DFT results

monoclinic B1 Mn1 Ni2 O5 (No. 11) by r2SCAN+U => volume of the unit cell (18 atoms) 169.7 Å³
BaSrZrSnO6 (F-43m) by DFT-r2SCAN => unit-cell volume (40 atoms) 565.5 Å³
orthorhombic Mn1 Ta1 V1 (No. 74) by r2SCAN+rVV10 => unit cell volume (12 atoms) 165.3 Å³
orthorhombic neodymium gallate by MS2 => cell volume V (20 atoms) 230.6 Å³
stishovite (silica) by r2SCAN+rVV10 => unit cell volume (Z = 2) 46.50 Å³
monoclinic O7 S2 Sn1 (No. 4) by DFT-PBE => cell volume (Z = 2) 365.8 Å³, volume per atom 18.29 Å³
tetragonal Sn1 Ti1 Zr2 (No. 123) by DFT-PBEsol => unit cell volume (Z = 1) 80.25 Å³
rhombohedral C2 Nb1 Ta1 (No. 166) by DFT-r2SCAN => cell volume (hexagonal axes) 268.8 Å³, number of formula units Z 6
lanthanum zirconate pyrochlore by DFT-r2SCAN => volume of the conventional unit cell 1265 Å³, number of formula units Z 8, volume per atom 14.37 Å³
orthorhombic Cu2 Si1 Te3 (No. 44) by DFT-r2SCAN => volume of the conventional unit cell (Z = 2) 312.3 Å³, volume per atom 26.03 Å³
tetragonal Hf1 N2 Zn1 (No. 122) by PET-OMat-S (machine-learned potential) => unit cell volume 220.2 Å³, number of atoms in the cell 16, volume per atom 13.76 Å³
orthorhombic Bi1 Hg1 I1 O2 (No. 62) by r2SCAN+rVV10 => volume of the unit cell (Z = 4) 491.2 Å³
monoclinic niobium dioxyfluoride (No. 9) by r2SCAN+rVV10 => cell volume V 221.8 Å³, number of formula units Z 4
tetragonal ordered ZnS0.5Te0.5 (No. 115) by Stillinger-Weber (force field) => unit-cell volume (4 atoms) 96.92 Å³
Sc4PAsSb2 (P2/m) by BEEF-vdW => unit cell volume 180.6 Å³, number of formula units Z 1
orthorhombic Cu1 S1 Sc1 Te1 (No. 25) by PET-OMAD-S (machine-learned potential) => cell volume (Z = 1) 82.92 Å³, volume per atom 20.73 Å³